DFT results

| Crystal | Space group | System | Method | Remark | Mean electron effective mass [m_e] |
|---|---|---|---|---|---|
| NiSeO3 | Pnma | - | PBEsol | not the ground state; doubtful | 1.85 |
| ZnAs2Te | R3m | biaxially strained by -0.5% in the (0001) plane | rev-vdW-DF2 | - | 0.19 |
| Li4HfPtO6 | C2 | - | r2SCAN | - | 2.19 |
| C24H28N2O4 | C2/c | at 3 GPa | r2SCAN+D3(BJ) | - | 1.32 |
| ordered Ga0.5Al0.5Te | P-6m2 | - | rev-vdW-DF2 | - | 0.43 |
| CoP4O11 | P21/c | - | r2SCAN+U | - | 35.00 |
| CaBi2O6 | P-31m | biaxially strained by +1% in the (10-10) plane | TM | - | 0.34 |
| CsHg2MnCl8 | P-1 | - | r2SCAN+U+rVV10 | - | 6.60 |
| KLiSnS2 | C2/m | - | r2SCAN+rVV10 | - | 0.35 |
| ordered W0.4Mo0.6Se2 | Cm | - | r2SCAN+D3(BJ) | doubtful | 0.60 |
| InAlPAs | P3m1 | - | HLE17 | - | 0.11 |
| Cs3SrPu2O9 | Cm | - | r2SCAN | - | 8.30 |
| BeAg2GeSe4 | I-42m | - | HSE06 | - | 0.14 |
| MgGeO3 ilmenite | - | uniaxially strained by -0.5% along [1-100] | PBEsol | - | 0.33 |
| VTe2 | P-6m2 | - | HSE06 | - | 1.80 |
| Rb3OsH7 | Fmm2 | - | r2SCAN | - | 0.91 |
| InAlO3 | R3c | biaxially strained by -1.5% in the (0001) plane | HSE06 | - | 0.32 |
| Mg2HgZnTeSe3 | Pmm2 | - | LDA | - | 0.10 |
| C22H36N4O8 | P-1 | - | r2SCAN+rVV10 | - | 5.80 |
| AlGa3SbAs3 | Pm | - | r2SCAN | - | 0.10 |
| BaTaAsO6 | P312 | - | r2SCAN | - | 0.70 |
| Mg2Hf2(CN2)3N2 | R-3m | - | r2SCAN, without spin-orbit coupling, over all directions | - | 0.95 |
| Na2CdSnCl6 | R3 | - | r2SCAN+rVV10 | - | 0.87 |
| CdBe3STe3 | R3m | - | r2SCAN+rVV10 | doubtful | 0.28 |